Computed values

Calculations on a (110)-oriented film of Ti2ZnGe3 (~8 Å thick, indexed on the ordered crystal's axes, outermost Ti replaced by Mn) with HSE06 (remark: doubtful) yield an E_vac − E_F of 4.49 eV.
Calculations on the (110) facet of Ni4Pt [I4/m] (outermost layer Ni, subsurface Ni and Pt) with r2SCAN yield an E_vac − E_F of 4.34 eV.
With HSEsol, we obtain for the (100) surface of SrPtGa3 [Cmcm] (9.4 Å film) an E_vac − E_F of 3.89 eV.
Calculations on the (110) facet of Cu2CdGeTe4 [I-42m] (outermost layer Te, subsurface 2 Cu) with r2SCAN+rVV10 yield an E_vac − E_F of 5.27 eV.
Calculations on the (100) facet of Mg5Pt4Au [P4/mmm] (outermost layer Pt (out of Pt4Au), subsurface 3 Mg (out of 5 Mg) and Pt4Au) with r2SCAN yield an E_vac − E_F of 3.95 eV.
With r2SCAN, we obtain for the (111) facet of Ta4VGe3 [I4/mcm] an E_vac − E_F of 4.32 eV.
Calculations on the (001) facet of Ba2NiO4 [I4/mmm] (outermost layer BaO, subsurface NiO2) with r2SCAN yield an E_vac − E_F of 3.09 eV.
Calculations on the (102) surface of WFeB [Pnma] with r2SCAN yield an E_vac − E_F of 4.90 eV.